crystal	symmetry	theory	result
intermetallic CaTbTl2	P4/mmm, no. 123	BEEF-vdW	unit cell volume 117.0 Å³; number of formula units Z 1; volume per atom 29.25 Å³
Pb4CdS3Se2	I4mm, no. 107	DFT-r2SCAN	volume of the unit cell 533.5 Å³; number of formula units Z 2
Li3SbS4	P-43m, no. 215	DFT-r2SCAN	unit cell volume (8 atoms) 173.4 Å³
ilmenite-type ZnGeO3	R-3	DFT-HSE06	volume of the conventional unit cell (hexagonal axes) 296.4 Å³; number of atoms in the cell 30
silver sulfide Ag2S	Pn-3m, no. 224	DFT-PBE	volume of the conventional unit cell (Z = 2) 161.3 Å³
silver scandium fluoride AgScF4	R-3m, no. 166	DFT-PBE	unit cell volume (hexagonal axes) 246.4 Å³; number of formula units Z 3
YSc2N3	P-3m1	PET-OMAD-S (machine-learned potential)	cell volume V (Z = 1) 73.00 Å³
ordered Mg0.5Cd0.25Hg0.25Se	Pm, no. 6	DFT-PBEsol	cell volume 224.8 Å³; number of atoms in the cell 8